crystal & space group & theory & ρλ along the worst axis [×10⁻¹⁶ Ω m²] \\
\hline
Y$_4$GeS$_3$ & #139 & r2SCAN & 20.2 \\
intermetallic ScZr$_2$Zn & #139 & r2SCAN & 50.0 \\